We ran r²SCAN on Y3Au4Al2 in Amm2 and found that its average QTAIM atomic volume of Y is 15.2 Å³, its average QTAIM atomic volume of Au is 29.8 Å³ and its average QTAIM atomic volume of Al is 12.1 Å³.
When Ba₃Mn₂As₂Te₂ in Pnma, #62 is calculated with HSE06, the computed band gap is 1.90 eV.
When In₃AlSb₂As₂ in C2, #5 is calculated with r²SCAN+rVV10, the heat of formation is -0.30 eV/atom.
We ran r²SCAN on Hf₂TaZn₆ in P6/mmm, #191 and found that its Im ε_inter at ħω = 3 eV is 13 and its Im ε_inter at ħω = 5 eV is 14.